DFT results

At the DFT (PBEsol) level, intermetallic Au6InSn (space group P4/mmm) shows a cell volume V of 145.1 Å³ and a number of atoms in the cell of 8.
At the r2SCAN+rVV10 level, YAg3Te3 (space group R-3) shows a cell volume V (hexagonal axes) of 1137 Å³, a number of formula units Z of 6 and a volume per atom of 27.08 Å³.
At the r2SCAN meta-GGA level, BaCaPt4 (space group P6/mmm) shows a cell volume V (6 atoms) of 141.1 Å³.
At the r2SCAN+rVV10 level, Li2ScNpCl8 (space group P2/m) shows a cell volume V (12 atoms) of 286.4 Å³.